Crystal & Space group & Method & Remark & Compression modulus [GPa] & measured \\
\hline
Pd2Cu3 & P4/m & r²SCAN & - & 172 & - \\
TaTiMgNaO$_6$ & No. 146 & GGA-PBEsol & - & 153 & - \\
CuIr & No. 129 & optB86b-vdW & - & 227 & - \\
ordered AgAlS$_{1.5}$Te$_{0.5}$ & No. 5 & GGA-PBEsol & - & 65 & - \\
Ti$_3$HfN & No. 31 & r²SCAN & - & 143 & - \\
MgAu$_2$S$_4$O$_{16}$ & No. 43 & r²SCAN & - & 44 & - \\
MgSr$_{14}$Ba & No. 38 & r²SCAN & - & 12 & - \\
Ga$_2$PtRhSr & No. 119 & r²SCAN & - & 87 & - \\
tetragonal MnSiO$_3$ garnet & - & r2SCAN+U & - & 167 & MnSiO3 (clinopyroxene P21/c): bulk modulus = 102 GPa \\
AgYO$_2$ & No. 194 & r²SCAN & - & 116 & - \\
RhNaSe$_2$ & No. 164 & r²SCAN & - & 62 & - \\
Al$_2$Nb$_3$ & No. 127 & r²SCAN & - & 166 & - \\
ScGeTe$_4$ & No. 36 & r2SCAN+rVV10 & - & 26 & - \\
Ir$_3$Pd$_3$GeSi$_2$ & No. 174 & SevenNet-0 (machine-learned potential) & - & 199 & - \\
MgBaPF & No. 129 & r²SCAN & - & 52 & - \\
GaRu$_2$Sm$_3$Ge$_2$ & No. 63 & r²SCAN & - & 87 & - \\
FePd2 & P-3m1 & r²SCAN & - & 176 & - \\
Cu$_3$Ti$_2$Zr$_3$ & No. 71 & r²SCAN & - & 118 & - \\
C7H8MnN4O3 & P-1 & r2SCAN+rVV10 & - & 30 & - \\
Al$_2$Ga$_4$O$_9$ & No. 165 & r²SCAN & - & 242 & - \\
LiMg$_3$P$_3$O$_{11}$ & No. 62 & r²SCAN & - & 93 & - \\
GdFClI & No. 160 & SevenNet-l3i5+D3(BJ) (machine-learned potential) & - & 23 & - \\
Ta$_2$Te$_3$ & No. 12 & r2SCAN+D3 & - & 44 & - \\
half-Heusler CoHfSb & - & LDA & - & 166 & - \\
CoS2 & Pa-3 & GGA-PBEsol & - & 140 & bulk modulus = 118.3 GPa (cattierite, single crystal, isothermal, linear P-V fit to 3.6 GPa, static compression) \\
GdP & No. 225 & r²SCAN & - & 85 & - \\
BiNiGd & No. 216 & r²SCAN & - & 85 & - \\
ordered CsMgAs$_{0.5}$Sb$_{0.5}$ & No. 99 & PET-MAD-S 1.6 (machine-learned potential) & - & 20 & - \\
MgSr$_3$Ge$_2$ & No. 72 & r²SCAN & - & 31 & - \\
SnIn$_7$Au$_4$ & No. 215 & PET-OMAD-S (machine-learned potential) & - & 68 & - \\
PtMg$_2$O$_4$ & No. 65 & GGA-PBEsol & - & 116 & - \\
ordered Sr$_3$As$_{1.5}$P$_{0.5}$ & No. 8 & HSE & doubtful: it relaxed to a cell whose proportions differ from the given one's by over 8% & 29 & - \\